Q: What does WC give for CrMn3Ni2 (Amm2) (+2.4% biaxial strain in the (001) plane)?
A: The electronic DOS in a window of about ±0.2 eV centered on the Fermi energy is 1.427 states/eV per atom, the energy relative to the unstrained structure is 16.66 meV per atom and the ⟨σ_∥⟩ (tension positive) is 9.912 GPa.